Calculated properties

We ran revTPSS on cubic NbAl$_{12}$ in #204 and found that its conventional cell volume is 439.4 Å³ and its number of formula units Z is 2.
We ran DFT-r2SCAN on orthorhombic NbNiP$_{2}$ in #62 and found that its conventional cell volume (Z = 4) is 219.4 Å³.
When Na2MgGeO4 in I-4 is calculated with DFT-HSE06, the conventional cell volume is 212.8 Å³, the number of formula units Z is 2 and the volume per atom is 13.30 Å³.
We ran DFT-r2SCAN on cubic Ba$_{2}$AlOsO$_{6}$ in #225 and found that its conventional cell volume (40 atoms) is 494.8 Å³.
We ran DFT-HSE06 on trigonal Pt$_{3}$Au$_{2}$ in #164 and found that its conventional cell volume (Z = 1) is 80.28 Å³.
When FeRuF6 in P-1 is calculated with r²SCAN+rVV10, the conventional cell volume (16 atoms) is 205.9 Å³.
When triclinic NbCuSiSb in #1 is calculated with r²SCAN+rVV10, the conventional cell volume (80 atoms) is 1475 Å³.
When tetragonal W$_{7}$Ta in #115 is calculated with rVV10, the conventional cell volume (8 atoms) is 136.1 Å³.
When orthorhombic HfWSi$_{4}$ in #65 is calculated with DFT-PBEsol, the conventional cell volume (Z = 2) is 173.8 Å³ and the volume per atom is 14.49 Å³.
When tetragonal ordered Hf$_{0.5}$Zr$_{1.5}$Cu in #99 is calculated with BEEF-vdW, the conventional cell volume (6 atoms) is 116.9 Å³ and the volume per atom is 19.48 Å³.
When tetragonal Mg$_{3}$Pd$_{13}$Sb$_{2}$ in #123 is calculated with DFT-r2SCAN, the conventional cell volume is 296.8 Å³ and the number of formula units Z is 1.
When EuLu2ZnAl2 in I4/mmm is calculated with DFT-r2SCAN, the conventional cell volume (24 atoms) is 550.6 Å³.
When orthorhombic NiSi$_{2}$AsP$_{2}$ in #44 is calculated with DFT-PBEsol, the conventional cell volume is 213.8 Å³, the number of atoms in the cell is 12 and the volume per atom is 17.82 Å³.
When monoclinic Al$_{2}$TeS in #12 is calculated with PET-MAD-S 1.6+D3(BJ) (machine-learned potential), the conventional cell volume is 423.6 Å³ and the number of formula units Z is 4.
When tetragonal ScTi$_{3}$P$_{2}$ in #107 is calculated with PET-OMAD-S (machine-learned potential), the conventional cell volume (12 atoms) is 181.9 Å³.
We ran RPBE on cubic diamond (carbon) and found that its conventional cell volume is 46.11 Å³, its number of atoms in the cell is 8 and its volume per atom is 5.764 Å³.
We ran DFT-HSE06 on TeSeO4 in Ima2 and found that its conventional cell volume is 385.4 Å³ and its number of formula units Z is 4.
We ran DFT-PBEsol on tetragonal HfMn$_{2}$P$_{2}$ in #139 and found that its conventional cell volume is 127.5 Å³ and its number of atoms in the cell is 10.
We ran DFT-r2SCAN on α-hexacelsian (barium aluminosilicate) and found that its conventional cell volume is 190.2 Å³ and its number of formula units Z is 1.
We ran DFT-r2SCAN on monoclinic Y$_{5}$InN$_{6}$ in #10 and found that its conventional cell volume (Z = 1) is 172.1 Å³.
When monoclinic WNi$_{2}$ in #12 is calculated with HISS, the conventional cell volume is 143.4 Å³ and the number of atoms in the cell is 12.
We ran rev-vdW-DF2 on Tl2MgTe2 in R-3m and found that its conventional cell volume (hexagonal axes) is 484.1 Å³ and its number of atoms in the cell is 15.
We ran DFT-PBEsol on trigonal CsGaSbH in #156 and found that its conventional cell volume is 109.7 Å³ and its number of formula units Z is 1.
When monoclinic SiGe in #12 is calculated with GFN1-xTB (tight binding), the conventional cell volume is 370.2 Å³, the number of formula units Z is 8 and the volume per atom is 23.14 Å³.
When tetragonal Cu$_{2}$GaBSe$_{4}$ in #82 is calculated with DFT-r2SCAN, the conventional cell volume (Z = 2) is 308.6 Å³ and the volume per atom is 19.29 Å³.
When orthorhombic HfTa$_{2}$C$_{2}$ in #70 is calculated with DFT-r2SCAN, the conventional cell volume (Z = 16) is 1077 Å³.
We ran DFT-PBEsol on monoclinic BaMg$_{2}$SbAs in #12 and found that its conventional cell volume is 579.1 Å³ and its number of formula units Z is 4.
We ran DFT (LDA) on cubic TiPtCuAl in #216 and found that its conventional cell volume is 220.0 Å³ and its number of formula units Z is 4.
When BaS in P63/mmc is calculated with DFT-HSE06, the conventional cell volume is 129.3 Å³ and the number of atoms in the cell is 4.
We ran DFT-PBEsol on Cd3SeTe2 in C222 (remark: doubtful) and found that its conventional cell volume (Z = 2) is 339.2 Å³.
When rhombohedral H$_{4}$SnNI$_{3}$ in #146 is calculated with DFT-r2SCAN, the conventional cell volume (hexagonal axes, 27 atoms) is 746.9 Å³.
We ran DFT-r2SCAN on monoclinic Ti$_{2}$PdPtSn$_{2}$ in #6 and found that its conventional cell volume is 472.1 Å³ and its number of formula units Z is 4.